Calculated properties

rhombohedral Cu8Pt9Sr2 (#166); the learned potential PET-MAD, at its own relaxed structure and not DFT's; volume in a learned potential, at its own relaxed structure: 16.16 Å³ per atom; formation energy in a learned potential, at its own relaxed structures: -0.340 eV per atom; energy above rivals in a learned potential, at its own relaxed structures: 85 meV per atom
cubic AcNaRh4 (#216); the learned potential PET-MAD, at its own relaxed structure and not DFT's; volume in a learned potential, at its own relaxed structure: 18.39 Å³ per atom; formation energy in a learned potential, at its own relaxed structures: -0.248 eV per atom; energy above rivals in a learned potential, at its own relaxed structures: 51 meV per atom
trigonal InPd2Sn2 (#164); the learned potential PET-MAD, at its own relaxed structure and not DFT's; volume in a learned potential, at its own relaxed structure: 20.89 Å³ per atom; formation energy in a learned potential, at its own relaxed structures: -0.386 eV per atom; energy above rivals in a learned potential, at its own relaxed structures: 87 meV per atom
orthorhombic BeOs2U2 (#71); the learned potential PET-OMATPES, at its own relaxed structure and not DFT's; volume in a learned potential, at its own relaxed structure: 17.89 Å³ per atom; formation energy in a learned potential, at its own relaxed structures: -0.187 eV per atom; energy above rivals in a learned potential, at its own relaxed structures: 89 meV per atom